At the DD-RSH-CAM level, Ptᵢ in magnesium monoxide (remark: further charges may be stable) shows a ZPL position for electron capture by a center of charge +1 of 4.47 eV, a relaxation energy for electron capture in charge state +1 of 1.64 eV, a ⟨ħω⟩ (e⁻ capture, initial q = +1) of 66 meV, a Huang–Rhys factor S (lower bound, electron capture, q = +1) of 24.7, a classical CC-diagram barrier to nonradiative electron trapping by a defect of charge +1 of 1.23 eV and a PL peak position for radiative electron capture by the +1 charge state of 2.84 eV. According to DD-RSH-CAM, Pt on Ga's site in β-Ga2O3 (C2/m) (site 4i at 0.34 0 0.19) (remark: further charges may be stable) has a ZPL energy for hole capture by the 0 charge state of 4.28 eV, a lattice relaxation energy for hole capture by the 0 charge state of 1.66 eV, an average phonon energy ⟨ħω⟩ for hole trapping at a defect of charge 0 of 59 meV, a lower bound to the Huang-Rhys S factor for hole capture at a centre in charge state 0 of 28.0, a crossing-point barrier for nonradiative multiphonon hole capture by the center in charge state 0 of 1.03 eV and a photoluminescence peak energy for radiative recombination of a valence-band hole with the defect in charge state 0 of 2.62 eV. According to r2SCAN+rVV10 with HSE06 band edges, Te_Pb in B1 lead monotelluride (remark: further charges may be stable) has a ZPL position for electron capture by a center of charge -1 of 0.60 eV, a relaxation energy for electron capture in charge state -1 of 0.27 eV, a PL peak position for radiative electron capture by the -1 charge state of 0.33 eV and an emission linewidth at 300 K for electron capture by the -1 charge state of 0.28 eV. According to DFT-HSE06, Baᵢ in orthorhombic perovskite barium metatitanate (remark: By its imaginary polar vibration the perfect crystal would distort at 0 K, and these numbers are for the undistorted form) has a ZPL energy for hole capture by the +1 charge state of 3.37 eV, a lattice relaxation energy for hole capture by the +1 charge state of 1.12 eV, an average phonon energy ⟨ħω⟩ for hole trapping at a defect of charge +1 of 71 meV, a lower bound to the Huang-Rhys S factor for hole capture at a centre in charge state +1 of 15.8, a crossing-point barrier for nonradiative multiphonon hole capture by the center in charge state +1 of 1.13 eV and a photoluminescence peak energy for radiative recombination of a valence-band hole with the defect in charge state +1 of 2.25 eV. At the r2SCAN with HSE06 band edges level, Co on Hf's site in Ca6HfO8 (Fm-3m) (remark: further charges may be stable) shows a ZPL position for electron capture by a center of charge 0 of 3.28 eV, a relaxation energy for electron capture in charge state 0 of 0.80 eV, a ⟨ħω⟩ (e⁻ capture, initial q = 0) of 64 meV, a Huang–Rhys factor S (lower bound, electron capture, q = 0) of 12.3, a classical CC-diagram barrier to nonradiative electron trapping by a defect of charge 0 of 1.94 eV and a PL peak position for radiative electron capture by the 0 charge state of 2.48 eV. At the r2SCAN with HSE06 band edges level, interstitial N in Ca3AlN3 (P21/c) (remark: further charges may be stable) shows a ZPL position for electron capture by a center of charge 0 of 2.28 eV, a relaxation energy for electron capture in charge state 0 of 0.79 eV, a ⟨ħω⟩ (e⁻ capture, initial q = 0) of 85 meV, a Huang–Rhys factor S (lower bound, electron capture, q = 0) of 9.4, a classical CC-diagram barrier to nonradiative electron trapping by a defect of charge 0 of 0.69 eV and a PL peak position for radiative electron capture by the 0 charge state of 1.48 eV. At the r2SCAN with HSE06 band edges level, N_S in MgCu₂SiS₄ (Pmn2₁, No. 31) (2a (0, 0.7, 0.34)) (remark: further charges may be stable) shows a ZPL position for electron capture by a center of charge 0 of 2.30 eV, a relaxation energy for electron capture in charge state 0 of 0.21 eV, a ⟨ħω⟩ (e⁻ capture, initial q = 0) of 55 meV, a classical CC-diagram barrier to nonradiative electron trapping by a defect of charge 0 of 5.17 eV, a PL peak position for radiative electron capture by the 0 charge state of 2.09 eV and an emission linewidth at 300 K for electron capture by the 0 charge state of 0.29 eV. At the r2SCAN with HSE06 band edges level, Sn on In's site in Y2ScInS6 (R3) shows a ZPL energy for hole capture by the 0 charge state of 1.72 eV, a lattice relaxation energy for hole capture by the 0 charge state of 0.44 eV, an average phonon energy ⟨ħω⟩ for hole trapping at a defect of charge 0 of 33 meV, a lower bound to the Huang-Rhys S factor for hole capture at a centre in charge state 0 of 13.1, a crossing-point barrier for nonradiative multiphonon hole capture by the center in charge state 0 of 0.94 eV and a photoluminescence peak energy for radiative recombination of a valence-band hole with the defect in charge state 0 of 1.28 eV. At the r2SCAN with HSE06 band edges level, Si_B in CuBSe₂ (Pna2₁, No. 33) shows a ZPL position for electron capture by a center of charge 0 of 1.50 eV, a relaxation energy for electron capture in charge state 0 of 1.20 eV, a ⟨ħω⟩ (e⁻ capture, initial q = 0) of 13 meV, a Huang–Rhys factor S (lower bound, electron capture, q = 0) of 93.4 and a classical CC-diagram barrier to nonradiative electron trapping by a defect of charge 0 of 0.02 eV. At the r2SCAN with HSE06 band edges level, Seᵢ in cadmium zinc selenide (CdZn₃Se₄) (P4̄3m, No. 215) shows a ZPL position for electron capture by a center of charge +1 of 1.64 eV, a relaxation energy for electron capture in charge state +1 of 0.26 eV, a PL peak position for radiative electron capture by the +1 charge state of 1.38 eV and an emission linewidth at 300 K for electron capture by the +1 charge state of 0.28 eV. According to r2SCAN with HSE06 band edges, Se vacancy in MgZn3Se4 (I-42m) has a ZPL energy for hole capture by the 0 charge state of 1.34 eV, a lattice relaxation energy for hole capture by the 0 charge state of 1.00 eV, an average phonon energy ⟨ħω⟩ for hole trapping at a defect of charge 0 of 16 meV, a lower bound to the Huang-Rhys S factor for hole capture at a centre in charge state 0 of 61.0 and a crossing-point barrier for nonradiative multiphonon hole capture by the center in charge state 0 of 0.03 eV. At the r2SCAN+rVV10 with HSE06 band edges level, Cs on Pr's site in CsPrS2 (R-3m) (remark: further charges may be stable) shows a ZPL position for electron capture by a center of charge -1 of 1.91 eV, a relaxation energy for electron capture in charge state -1 of 0.53 eV, a ⟨ħω⟩ (e⁻ capture, initial q = -1) of 20 meV, a Huang–Rhys factor S (lower bound, electron capture, q = -1) of 27.0, a classical CC-diagram barrier to nonradiative electron trapping by a defect of charge -1 of 0.89 eV and a PL peak position for radiative electron capture by the -1 charge state of 1.38 eV. At the r2SCAN with HSE06 band edges level, Sm_Ca in tricalcium tungstate (R3̄, No. 148) (remark: further charges may be stable) shows a ZPL energy for hole capture by the 0 charge state of 3.76 eV, a lattice relaxation energy for hole capture by the 0 charge state of 0.93 eV, an average phonon energy ⟨ħω⟩ for hole trapping at a defect of charge 0 of 82 meV, a lower bound to the Huang-Rhys S factor for hole capture at a centre in charge state 0 of 11.3, a crossing-point barrier for nonradiative multiphonon hole capture by the center in charge state 0 of 2.16 eV and a photoluminescence peak energy for radiative recombination of a valence-band hole with the defect in charge state 0 of 2.83 eV. According to r2SCAN with HSE06 band edges, interstitial H in CuAlSeS (I212121) has a ZPL position for electron capture by a center of charge 0 of 1.50 eV, a relaxation energy for electron capture in charge state 0 of 0.80 eV, a PL peak position for radiative electron capture by the 0 charge state of 0.69 eV and an emission linewidth at 300 K for electron capture by the 0 charge state of 0.53 eV. According to r2SCAN with HSE06 band edges, Liᵢ in strontium dinitrate (Pa3̄, No. 205) (remark: further charges may be stable) has a ZPL energy for hole capture by the 0 charge state of 4.26 eV, a lattice relaxation energy for hole capture by the 0 charge state of 2.11 eV, an average phonon energy ⟨ħω⟩ for hole trapping at a defect of charge 0 of 85 meV, a crossing-point barrier for nonradiative multiphonon hole capture by the center in charge state 0 of 0.55 eV, a photoluminescence peak energy for radiative recombination of a valence-band hole with the defect in charge state 0 of 2.16 eV and an emission FWHM at 300 K for hole capture in charge state 0 of 1.03 eV. According to r2SCAN with HSE06 band edges, Yᵢ in yttrium tungsten nitride (YWN₃) (P2₁/m, No. 11) has a ZPL energy for hole capture by the +2 charge state of 1.75 eV, a lattice relaxation energy for hole capture by the +2 charge state of 0.22 eV, a photoluminescence peak energy for radiative recombination of a valence-band hole with the defect in charge state +2 of 1.53 eV and an emission FWHM at 300 K for hole capture in charge state +2 of 0.25 eV. At the r2SCAN+rVV10 with HSE06 band edges level, V_S in Mg₂TeS (P3m1, No. 156) (remark: further charges may be stable) shows a ZPL energy for hole capture by the +1 charge state of 1.20 eV and a lattice relaxation energy for hole capture by the +1 charge state of 1.34 eV. According to r2SCAN with HSE06 band edges, V_In in indium aluminum phosphide (InAlP₂) (I4̄2d, No. 122) (remark: further charges may be stable) has a ZPL energy for hole capture by the -2 charge state of 1.19 eV, a lattice relaxation energy for hole capture by the -2 charge state of 0.22 eV, an average phonon energy ⟨ħω⟩ for hole trapping at a defect of charge -2 of 28 meV, a lower bound to the Huang-Rhys S factor for hole capture at a centre in charge state -2 of 7.7, a crossing-point barrier for nonradiative multiphonon hole capture by the center in charge state -2 of 1.10 eV and a photoluminescence peak energy for radiative recombination of a valence-band hole with the defect in charge state -2 of 0.97 eV. At the r2SCAN+rVV10 with HSE06 band edges level, V_O in C₁₀H₆N₂O₄ (P1̄, No. 2) (Wyckoff site 2i, x = 0.29, y = 0.43, z = 0.92) (remark: Its formation energy is below zero at every Fermi level, so either the crystal takes up this defect in bulk, or a competing phase that would limit it isn't listed) shows a ZPL position for electron capture by a center of charge +1 of 2.38 eV, a relaxation energy for electron capture in charge state +1 of 0.64 eV, a ⟨ħω⟩ (e⁻ capture, initial q = +1) of 120 meV, a classical CC-diagram barrier to nonradiative electron trapping by a defect of charge +1 of 1.18 eV, a PL peak position for radiative electron capture by the +1 charge state of 1.74 eV and an emission linewidth at 300 K for electron capture by the +1 charge state of 0.66 eV. At the r2SCAN+rVV10 with HSE06 band edges level, V_Te in Dy₄Te₃S₄ (C2/m, No. 12) (Wyckoff site 4i, x = 0.37, y = 0, z = 0.63) (remark: further charges may be stable) shows a ZPL energy for hole capture by the -2 charge state of 1.68 eV, a lattice relaxation energy for hole capture by the -2 charge state of 0.37 eV, an average phonon energy ⟨ħω⟩ for hole trapping at a defect of charge -2 of 15 meV, a lower bound to the Huang-Rhys S factor for hole capture at a centre in charge state -2 of 25.6, a crossing-point barrier for nonradiative multiphonon hole capture by the center in charge state -2 of 1.15 eV and a photoluminescence peak energy for radiative recombination of a valence-band hole with the defect in charge state -2 of 1.31 eV. According to DFT-HSE06, Li on Mg's site in MgZnO2 (Pmc21) (remark: further charges may be stable) has a ZPL position for electron capture by a center of charge 0 of 3.10 eV, a ⟨ħω⟩ (e⁻ capture, initial q = 0) of 53 meV and a PL peak position for radiative electron capture by the 0 charge state of 2.15 eV. According to r2SCAN+rVV10 with HSE06 band edges, Cr_Y in yttrium gold sulfide (YAuS₂) (R3̄m, No. 166) has a ZPL energy for hole capture by the -1 charge state of 2.28 eV, a lattice relaxation energy for hole capture by the -1 charge state of 0.54 eV, an average phonon energy ⟨ħω⟩ for hole trapping at a defect of charge -1 of 21 meV, a lower bound to the Huang-Rhys S factor for hole capture at a centre in charge state -1 of 25.3, a crossing-point barrier for nonradiative multiphonon hole capture by the center in charge state -1 of 1.41 eV and a photoluminescence peak energy for radiative recombination of a valence-band hole with the defect in charge state -1 of 1.74 eV. According to r2SCAN with HSE06 band edges, F_O in yttrium molybdenum oxide (Y₂Mo₄O₁₅) (P2₁/c, No. 14) (on the 4e position, fractional coordinates 0.28, 0.65, 0.08) has a ZPL energy for hole capture by the 0 charge state of 3.93 eV, an average phonon energy ⟨ħω⟩ for hole trapping at a defect of charge 0 of 79 meV and a photoluminescence peak energy for radiative recombination of a valence-band hole with the defect in charge state 0 of 2.75 eV. At the r2SCAN with HSE06 band edges level, O vacancy in CdGaON (Pca21) (remark: further charges may be stable) shows a ZPL energy for hole capture by the 0 charge state of 0.87 eV, a lattice relaxation energy for hole capture by the 0 charge state of 0.41 eV, an average phonon energy ⟨ħω⟩ for hole trapping at a defect of charge 0 of 30 meV, a lower bound to the Huang-Rhys S factor for hole capture at a centre in charge state 0 of 13.8, a crossing-point barrier for nonradiative multiphonon hole capture by the center in charge state 0 of 0.13 eV and a photoluminescence peak energy for radiative recombination of a valence-band hole with the defect in charge state 0 of 0.46 eV. According to r2SCAN+rVV10 with HSE06 band edges, As_S in β-gallium monosulfide (P6₃/mmc, No. 194) has a ZPL position for electron capture by a center of charge 0 of 1.88 eV, a relaxation energy for electron capture in charge state 0 of 0.26 eV, a ⟨ħω⟩ (e⁻ capture, initial q = 0) of 25 meV, a Huang–Rhys factor S (lower bound, electron capture, q = 0) of 10.3, a classical CC-diagram barrier to nonradiative electron trapping by a defect of charge 0 of 2.60 eV and a PL peak position for radiative electron capture by the 0 charge state of 1.63 eV. According to r2SCAN with HSE06 band edges, Si vacancy in LaSi2P6 (Cmc21) (site 8b at 0.17 0.18 0.19) has a ZPL energy for hole capture by the -2 charge state of 0.76 eV, a lattice relaxation energy for hole capture by the -2 charge state of 0.15 eV and a photoluminescence peak energy for radiative recombination of a valence-band hole with the defect in charge state -2 of 0.61 eV. According to r2SCAN+rVV10 with HSE06 band edges, F on Te's site in 2H-WTe2 (P63/mmc) has a ZPL energy for hole capture by the 0 charge state of 0.71 eV, a lattice relaxation energy for hole capture by the 0 charge state of 0.35 eV, an average phonon energy ⟨ħω⟩ for hole trapping at a defect of charge 0 of 14 meV, a lower bound to the Huang-Rhys S factor for hole capture at a centre in charge state 0 of 25.6, a crossing-point barrier for nonradiative multiphonon hole capture by the center in charge state 0 of 0.09 eV and a photoluminescence peak energy for radiative recombination of a valence-band hole with the defect in charge state 0 of 0.35 eV. According to r2SCAN with HSE06 band edges, Zr_La in La₄Si₂O₇S₃ (I4₁/amd, No. 141) (Wyck. 16h, x/a = 0, y/b = 0.01, z/c = 0.34) (remark: further charges may be stable) has a ZPL energy for hole capture by the 0 charge state of 2.76 eV, a lattice relaxation energy for hole capture by the 0 charge state of 0.99 eV, an average phonon energy ⟨ħω⟩ for hole trapping at a defect of charge 0 of 29 meV, a lower bound to the Huang-Rhys S factor for hole capture at a centre in charge state 0 of 33.5, a crossing-point barrier for nonradiative multiphonon hole capture by the center in charge state 0 of 0.80 eV and a photoluminescence peak energy for radiative recombination of a valence-band hole with the defect in charge state 0 of 1.78 eV. According to r2SCAN+rVV10 with HSE06 band edges, B vacancy in BaB2Se4 (Cccm) has a ZPL position for electron capture by a center of charge 0 of 1.47 eV, a relaxation energy for electron capture in charge state 0 of 0.80 eV, a ⟨ħω⟩ (e⁻ capture, initial q = 0) of 22 meV, a Huang–Rhys factor S (lower bound, electron capture, q = 0) of 36.0, a classical CC-diagram barrier to nonradiative electron trapping by a defect of charge 0 of 0.14 eV and a PL peak position for radiative electron capture by the 0 charge state of 0.67 eV. At the r2SCAN with HSE06 band edges level, N_O in lithium indium molybdenum oxide (LiInMo₃O₈) (P3m1, No. 156) (Wyckoff position 3d (0.5, 0.5, 0.32)) shows a ZPL position for electron capture by a center of charge 0 of 1.54 eV, a relaxation energy for electron capture in charge state 0 of 0.52 eV, a ⟨ħω⟩ (e⁻ capture, initial q = 0) of 66 meV, a Huang–Rhys factor S (lower bound, electron capture, q = 0) of 7.9, a classical CC-diagram barrier to nonradiative electron trapping by a defect of charge 0 of 0.50 eV and a PL peak position for radiative electron capture by the 0 charge state of 1.02 eV. At the DFT-HSE06 level, Nbᵢ in ferroelectric lithium metaniobate (R3c, No. 161) (remark: further charges may be stable) shows a ZPL energy for hole capture by the +4 charge state of 3.58 eV, a lattice relaxation energy for hole capture by the +4 charge state of 0.99 eV, an average phonon energy ⟨ħω⟩ for hole trapping at a defect of charge +4 of 75 meV, a lower bound to the Huang-Rhys S factor for hole capture at a centre in charge state +4 of 13.2, a crossing-point barrier for nonradiative multiphonon hole capture by the center in charge state +4 of 1.70 eV and a photoluminescence peak energy for radiative recombination of a valence-band hole with the defect in charge state +4 of 2.59 eV. At the r2SCAN+rVV10 with HSE06 band edges level, N on S's site in BaSnS3 (Pnma) (site 4c at 0.47 0.25 0.1) (remark: further charges may be stable) shows a ZPL position for electron capture by a center of charge 0 of 0.91 eV, a ⟨ħω⟩ (e⁻ capture, initial q = 0) of 28 meV and a classical CC-diagram barrier to nonradiative electron trapping by a defect of charge 0 of 0.04 eV.